Calculated properties

r2SCAN gives LiCaSb (P6_3mc, No. 186) a magnetic moment of 0.00 μB/formula unit.